Compound & Symmetry & Theory & Result \\
\hline
Co$_{2}$SiGe$_{2}$ & P-3m1 & SCAN+rVV10 & cell volume V 63.04 Å³; number of atoms in the cell 5 \\
MgHg$_{3}$O$_{2}$S$_{2}$ & C2 & MACE-MPA-0+D3(BJ) (machine-learned potential) & cell volume V 320.4 Å³; number of formula units Z 2; volume per atom 20.02 Å³ \\
CeIr3 & R-3m & r²SCAN & cell volume V (hexagonal axes, 36 atoms) 642.3 Å³ \\
Li$_{2}$BiNbO$_{6}$ & R-3 & PBE & cell volume V (hexagonal axes, 30 atoms) 347.4 Å³; volume per atom 11.58 Å³ \\